DFT results

crystal	space group	case	functional	remark	result
BaRh6Si4	P-6m2	Sn substituting for Si (9-fold site), 8.33% Sn	r²SCAN	-	lattice constant a 7.157 Å; lattice constant c 3.831 Å; mean distance from the doped site to its 9 nearest neighbours 2.611 Å; change in volume per atom 2.327 %
BiMn2O2(PO4)	Pnma	-	r2SCAN+U	-	rms displacement along one axis at 298 K (Bi) 0.085 Å; rms displacement along one axis at 298 K (Mn) 0.091 Å; rms displacement along one axis at 298 K (P) 0.081 Å; rms displacement along one axis at 298 K (O) 0.114 Å
LaCdAsO	P4/nmm	temperature: 300, bands: hse06, carriers: holes, doping: 19	strained cells' stresses (r2SCAN)	-	longitudinal modulus, as AMSET was given it 119 GPa
Nb2Se3 on Si(001)	-	-	r2SCAN with HSE06 band edges	this method failed its lab check	electron barrier 0.46 eV; hole barrier 0.66 eV
BaIrIn6	P4/mmm	-	r²SCAN	-	electrons per atom (filled shells, In 5p) 2.1; band centre from the Fermi level (filled shells, In 5p) -3.03 eV
BaCoRuAs2	I-4m2	-	r²SCAN	-	interband ε2 (3 eV) 8.6; interband ε2 (5 eV) 7.7
thallium metaborate (TlBO2)	R-3c	(02-21) surface	r2SCAN+rVV10	-	surface energy 0.32 J/m²
Sn3SiC	Ima2	at 4 gigapascals	PET-OMat-S (machine-learned potential)	-	volume 20.0 Å³ per atom
Ca5GeSe6	C2/m	-	r2SCAN+rVV10	-	energy above hull 40 meV/atom; cohesive energy 4.56 eV/atom; density 4.09 g/cm³
La3AsPO	P2_1/m	-	r2SCAN+rVV10	-	volume 27.1 Å³ per atom
Ca2RhIn	Cm	-	r2SCAN+rVV10	-	permittivity at 633 nm (ε1) -1.2; permittivity at 633 nm (ε2) 15
TiNbAlC	P-3m1	-	r²SCAN	-	colour CIELAB (L*) 72; colour CIELAB (a*) 5; colour CIELAB (b*) -2; colour CIELAB (C*) 5